Simulation summary

Fe3Ca on amorphous ZrO2
functional: r²SCAN
remark: a learned potential made the glass; this method failed a lab check: effective work function on HfO₂
effective workfunction Φ_eff: 3.53 eV